Calculated properties

monoclinic Mg2Hg2RuO6 (space group No. 12); DFT-HSE06; theoretical direct gap E_g^dir: 2.35 eV
monoclinic K2AgAuCl6 (space group No. 12); DFT-HSE06; theoretical direct gap E_g^dir: 1.12 eV; theoretical band gap including spin-orbit coupling: 1.02 eV; theoretical lowest direct energy gap with spin–orbit effects: 1.17 eV
Tl4V2O7 (space group P-3m1); DFT-HSE06; theoretical direct gap E_g^dir: 3.29 eV; theoretical band gap including spin-orbit coupling: 3.02 eV; theoretical lowest direct energy gap with spin–orbit effects: 3.04 eV
3R-silver cobalt oxide; DFT-HSE06; theoretical direct gap E_g^dir: 3.53 eV; theoretical band gap including spin-orbit coupling: 2.74 eV